r²SCAN+rVV10 gives PbSn₃S₄ in #6 an average net Bader charge per Pb atom of 1.03 e, an average net Bader charge per Sn atom of 1.03 e and an average net Bader charge per S atom of -1.03 e.

r2SCAN predicts that Na₂GeO₃ in #36 has a static dielectric constant of 5.7.

HSE06 predicts that HfCuGe in #194 has a lowest optical-branch frequency at the BZ center (negative for an imaginary mode) of 60.33 1/cm.

HSE06 predicts that CdSe in P63mc has a calculated smallest direct gap of 1.54 eV. In the lab, CdSe (hexagonal, P63mc) shows a band gap of 1.74 eV.

r²SCAN+rVV10 gives InAsSe in #62 a bulk modulus B of 23 GPa.

r2SCAN predicts that a La dopant on an Y site (La_Y) (next to 2 Pt, 1 S and 3 Se) in Y₄PtSe₂S in #10 (1 out of 16) has a DOS near EF (about ±0.4 eV) of 0.532 states/eV per atom.

r2SCAN predicts that Fe₃NiPt₄ in #51 has an electric field gradient Vzz at Ni of -5.10 ×10²¹ V/m², a quadrupole asymmetry parameter for nickel of 0.66, a magnitude of the Ni quadrupole coupling constant of 20.0 MHz and a frequency of the uppermost Ni NQR line of 10.7 MHz.

r²SCAN+rVV10 gives WMo2S6 in P3m1 a per-atom electron population of the occupied W(5d) states of 4.9, a per-atom electron population of the occupied Mo(4d) states of 5.1, a Mo 4d-band center vs. VBM (occupied states) of -3.69 eV, a per-atom electron population of the occupied S(3p) states of 4.3 and a S 3p-band center vs. VBM (occupied states) of -3.96 eV.

r2SCAN gives RhPd₁₂Cu₃ in #123 a magnetization of 0.21 T and a spin polarisation at the Fermi level of -26 %.

r2SCAN predicts that SiO₂ in #230 has a density of states effective mass for electrons of 0.55 m0, an effective DOS Nc (T = 300 K) of 1e+19 cm^-3, a splitting between the lowest and second-lowest conduction bands of 2.56 eV, a valence-band hole effective mass of 7.7 m0, a density of states effective mass of holes of 22 m0 and a valence-band effective DOS at 300 K of 2.5e+21 cm^-3.

r2SCAN gives the (001) surface of Ni5Ga6 in Immm (17.8 Å film) a work function of 4.71 eV.

r2SCAN gives ScFe12 in I4/mmm an average net Bader charge per Sc atom of 1.61 e and an average net Bader charge per Fe atom of -0.13 e.

r2SCAN predicts that V₃Mn₅Si₁₆ in #69 has a G-modulus of 165 GPa and an elastic modulus of 388 GPa.

r²SCAN+SOC predicts that Y2FeNi in Amm2 has a Ni orbital magnetic moment (spin quantization axis along c) of 0.040 Bohr magnetons and a Ni orbital magnetic moment (spin quantization axis along b) of 0.031 Bohr magnetons.

r²SCAN+rVV10 gives the (010) surface plane of ordered MgTe₀.₇₅S₀.₂₅ in #25 a γ_surf of 0.49 J/m^2.

r2SCAN gives Ba2PtSi in Amm2 a NN Pt–Si separation of 2.40 Å, a NN Ba–Si separation of 3.25 Å and a NN Ba–Pt separation of 3.30 Å.

r2SCAN gives BaAg₉In₄ in #140 a mean Ba Bader volume of 29.2 Å^3, a mean Ag Bader volume of 20.5 Å^3 and a mean In Bader volume of 21.6 Å^3.

HSE06 gives CaTiN2 in R-3m a calculated smallest direct gap of 2.06 eV and a calculated energy gap including spin-orbit interaction of 0.84 eV.

HSEsol predicts that Cs2Ag2ThS4 in C2/m has a calculated Eg (direct) of 2.316 eV.

r²SCAN+U predicts that Y₂MnSnO₆ in #146 has a site-averaged Mn spin moment (incl. induced contributions) of 5 Bohr magnetons.

r2SCAN gives CuAl₈ in #139 a bulk modulus B of 99 GPa.

r²SCAN+D3(BJ) gives ordered Hf₀.₂₅Zr₀.₇₅Br₂ in #160 a lowest optical-branch frequency at the BZ center (negative for an imaginary mode) of 95.13 1/cm.

r²SCAN+rVV10 predicts that ordered RbEuSb₀.₅As₀.₅ in #99 has a magnetization of 0.68 T.

HSE06 predicts that TaCu₃Po₄ in #215 has a calculated smallest direct gap of 1.99 eV and a calculated energy gap including spin-orbit interaction of 1.04 eV.